Simulation summary

crystal  symmetry  method  result
AgPd₄Ni  P4/mmm, #123  r2SCAN meta-GGA  E_hull 6 meV per atom; energy of cohesion 4.02 eV atom⁻¹; total density of states (TDOS) at E_F 0.61 per eV per atom; bare Sommerfeld coefficient 8.58 mJ/(mol K²); density ρ 11.21 g/cm³
ScMgCuZn  F-43m  r2SCAN meta-GGA  E_hull 5 meV per atom; energy of cohesion 3.04 eV atom⁻¹; total density of states (TDOS) at E_F 0.50 per eV per atom; bare Sommerfeld coefficient 4.72 mJ/(mol K²); density ρ 4.93 g/cm³
GaSrGe₂  P3̄m1, #164  r2SCAN meta-GGA  E_hull 30 meV per atom; energy of cohesion 3.56 eV atom⁻¹; total density of states (TDOS) at E_F 0.13 per eV per atom; bare Sommerfeld coefficient 1.20 mJ/(mol K²); density ρ 5.23 g/cm³
Y₂CTe  P6₃/mmc, #194  r2SCAN meta-GGA  E_hull 0.0 meV per atom; energy of cohesion 5.62 eV atom⁻¹; total density of states (TDOS) at E_F 0.09 per eV per atom; bare Sommerfeld coefficient 0.84 mJ/(mol K²); density ρ 5.87 g/cm³; DFT+SOC formation energy -1.088 eV atom⁻¹
Zn₄Au₃La  P4/mmm, #123  r2SCAN meta-GGA  E_hull 51 meV per atom; energy of cohesion 2.96 eV atom⁻¹; total density of states (TDOS) at E_F 0.45 per eV per atom; bare Sommerfeld coefficient 8.56 mJ/(mol K²); density ρ 10.38 g/cm³; DFT+SOC formation energy -0.473 eV atom⁻¹
GaFe₅Ti₄  P4/mmm, #123  r2SCAN meta-GGA  E_hull 112 meV per atom; energy of cohesion 4.67 eV atom⁻¹; total density of states (TDOS) at E_F 0.23 per eV per atom; bare Sommerfeld coefficient 5.3 mJ/(mol K²); density ρ 7.17 g/cm³
NiNb₂B₂  Cmmm, #65  r2SCAN meta-GGA  E_hull 77 meV per atom; energy of cohesion 6.62 eV atom⁻¹; total density of states (TDOS) at E_F 0.49 per eV per atom; bare Sommerfeld coefficient 5.70 mJ/(mol K²); density ρ 7.84 g/cm³
Nb4InC2Bi  P-6m2  r2SCAN meta-GGA  E_hull 102 meV per atom; energy of cohesion 6.09 eV atom⁻¹; total density of states (TDOS) at E_F 0.42 per eV per atom; bare Sommerfeld coefficient 7.92 mJ/(mol K²); density ρ 9.16 g/cm³; DFT+SOC formation energy -0.373 eV atom⁻¹
Bi₂Sn₂Hg  C2/m, #12  r²SCAN+rVV10  E_hull 85 meV per atom; energy of cohesion 2.47 eV atom⁻¹; total density of states (TDOS) at E_F 0.48 per eV per atom; bare Sommerfeld coefficient 5.65 mJ/(mol K²); density ρ 9.89 g/cm³; DFT+SOC formation energy 0.073 eV atom⁻¹
Zn₂Au₄Ag  I4/mmm, #139  r2SCAN meta-GGA  E_hull 61 meV per atom; energy of cohesion 2.89 eV atom⁻¹; total density of states (TDOS) at E_F 0.30 per eV per atom; bare Sommerfeld coefficient 4.90 mJ/(mol K²); density ρ 13.68 g/cm³; DFT+SOC formation energy -0.114 eV atom⁻¹
BiPtCa  Pnma, #62  r2SCAN meta-GGA  E_hull 0.0 meV per atom; energy of cohesion 4.22 eV atom⁻¹; total density of states (TDOS) at E_F 0.41 per eV per atom; bare Sommerfeld coefficient 2.88 mJ/(mol K²); density ρ 10.26 g/cm³; DFT+SOC formation energy -0.804 eV atom⁻¹
Mn₅Nb₄Zr  P4/mmm, #123  r2SCAN meta-GGA  E_hull 108 meV per atom; energy of cohesion 4.72 eV atom⁻¹; total density of states (TDOS) at E_F 0.51 per eV per atom; bare Sommerfeld coefficient 12.1 mJ/(mol K²); density ρ 7.94 g/cm³
CuTlTe  P6̄m2, #187  r²SCAN+rVV10  E_hull 50 meV per atom; energy of cohesion 3.16 eV atom⁻¹; total density of states (TDOS) at E_F 0.16 per eV per atom; bare Sommerfeld coefficient 1.17 mJ/(mol K²); density ρ 8.04 g/cm³; DFT+SOC formation energy -0.123 eV atom⁻¹
CdPa4O10  I4/m  r2SCAN meta-GGA  E_hull 36 meV per atom; energy of cohesion 7.22 eV atom⁻¹; total density of states (TDOS) at E_F 0.36 per eV per atom; bare Sommerfeld coefficient 12.8 mJ/(mol K²); density ρ 9.98 g/cm³; DFT+SOC formation energy -3.578 eV atom⁻¹
Ru₄SmB₄  I4₁/acd, #142  r2SCAN meta-GGA  E_hull 16 meV per atom; total density of states (TDOS) at E_F 0.76 per eV per atom; bare Sommerfeld coefficient 16.20 mJ/(mol K²); density ρ 9.43 g/cm³
Au₂CuCa₅  Pbam, #55  r2SCAN meta-GGA  E_hull 66 meV per atom; energy of cohesion 3.09 eV atom⁻¹; total density of states (TDOS) at E_F 0.53 per eV per atom; bare Sommerfeld coefficient 10.08 mJ/(mol K²); density ρ 4.89 g/cm³; DFT+SOC formation energy -0.456 eV atom⁻¹